DFT results

We ran TASK on orthorhombic Li₂RbKI₄ (Amm2, orthorhombic) (remark: doubtful) and found that its electron effective mass is 0.39 electron masses.

When monoclinic Sb₂O₃ (C2/m, monoclinic) is calculated with r²SCAN+rVV10, the electron effective mass is 0.89 electron masses.

When cubic CrMg₆O₈ (Fm3̄m, cubic) is calculated with r²SCAN+U, the electron effective mass is 8.60 electron masses.

We ran r²SCAN+rVV10 on orthorhombic PaCuTlSe₃ (Cmcm, orthorhombic) and found that its electron effective mass is 4.70 electron masses.

We ran TM on tetragonal Na₄K₄SOSe₂ (I4mm, tetragonal) (remark: doubtful: the cell isn't fully relaxed) and found that its electron effective mass is 0.29 electron masses.

When monoclinic WYN₃ (C2/m, monoclinic) is calculated with r²SCAN, the electron effective mass is 0.49 electron masses.

When Li3AgH4Se2S2 (P2) (2 + 2 superlattice) is calculated with HSEsol, the electron effective mass is 0.38 electron masses.

We ran r²SCAN on tetragonal Ga₂BeLa₂O₇ (P4̄2₁m, tetragonal) and found that its electron effective mass is 0.52 electron masses.

We ran r²SCAN on hexagonal BaGe₃O₄ (P6̄2c, hexagonal) (+1.6% biaxial strain in the (10-10) plane) and found that its electron effective mass is 0.52 electron masses.

When rhombohedral InLiO₂ (R3m, rhombohedral) is calculated with TM, the electron effective mass is 0.32 electron masses.